At the r2SCAN+rVV10 level, monoclinic CsCrSnS4 (#6) shows a mean Bader charge (Cs) of 0.83 e, a mean Bader charge (Cr) of 1.43 e, a mean Bader charge (Sn) of 1.70 e and a mean Bader charge (S) of -0.99 e.

At the r2SCAN+rVV10 level, orthorhombic RbGdMnTe3 (#63) shows a mean Bader charge (Rb) of 0.80 e, a mean Bader charge (Gd) of 1.75 e, a mean Bader charge (Mn) of 0.88 e and a mean Bader charge (Te) of -1.14 e.

At the r2SCAN level, PtAgB (R-3m) shows a mean Bader charge (Pt) of -0.56 e, a mean Bader charge (Ag) of 0.00 e and a mean Bader charge (B) of 0.56 e.

At the r2SCAN level, K4Ru2OF10 (I4/mmm) shows a mean Bader charge (K) of 0.91 e, a mean Bader charge (Ru) of 2.04 e, a mean Bader charge (O) of -0.83 e and a mean Bader charge (F) of -0.69 e.

According to r2SCAN+rVV10, monoclinic Y6GeSb2Se3 (#12) has a mean Bader charge (Y) of 1.73 e, a mean Bader charge (Ge) of -2.16 e, a mean Bader charge (Sb) of -1.81 e and a mean Bader charge (Se) of -1.55 e.

At the r2SCAN level, orthorhombic LaTmS3 (#62) shows a mean Bader charge (La) of 1.94 e, a mean Bader charge (Tm) of 1.98 e and a mean Bader charge (S) of -1.31 e.

At the r2SCAN level, rhombohedral TiSb(PO4)3 (#161) shows a mean Bader charge (Ti) of 2.50 e, a mean Bader charge (Sb) of 3.34 e, a mean Bader charge (P) of 3.93 e and a mean Bader charge (O) of -1.47 e.

According to r2SCAN+U, monoclinic LiNpCl5 (#15) has a mean Bader charge (Li) of 0.91 e, a mean Bader charge (Np) of 2.38 e and a mean Bader charge (Cl) of -0.66 e.

According to r2SCAN, trigonal Hf3TiC2Sb2 (#156) has a mean Bader charge (Hf) of 1.68 e, a mean Bader charge (Ti) of 1.51 e, a mean Bader charge (C) of -2.23 e and a mean Bader charge (Sb) of -1.05 e.

At the r2SCAN level, Ti4MoCu (P4/mmm) shows a mean Bader charge (Ti) of 0.70 e, a mean Bader charge (Mo) of -1.40 e and a mean Bader charge (Cu) of -1.38 e.

According to r2SCAN, Na5PbO4 (Pmmn) has a mean Bader charge (Na) of 0.85 e, a mean Bader charge (Pb) of 1.33 e and a mean Bader charge (O) of -1.39 e.

At the r2SCAN level, Ba2SrYO4 (P2/m) shows a mean Bader charge (Ba) of 1.21 e, a mean Bader charge (Sr) of 1.49 e, a mean Bader charge (Y) of 2.12 e and a mean Bader charge (O) of -1.51 e.

At the r2SCAN level, hexagonal Ba2Zn6Ge3 (#189) shows a mean Bader charge (Ba) of 1.23 e, a mean Bader charge (Zn) of 0.04 e and a mean Bader charge (Ge) of -0.89 e.

At the r2SCAN+rVV10 level, monoclinic C2H6KO6P (#14) shows a mean Bader charge (K) of 0.89 e, a mean Bader charge (H) of 0.47 e, a mean Bader charge (C) of 0.52 e, a mean Bader charge (P) of 3.66 e and a mean Bader charge (O) of -1.40 e.

At the r2SCAN level, orthorhombic Ti3Mn4Si4 (#71) shows a mean Bader charge (Ti) of 1.38 e, a mean Bader charge (Mn) of -0.02 e and a mean Bader charge (Si) of -1.01 e.

According to r2SCAN, Sr2Sb2O5 (Pnma) has a mean Bader charge (Sr) of 1.65 e, a mean Bader charge (Sb) of 1.78 e and a mean Bader charge (O) of -1.37 e.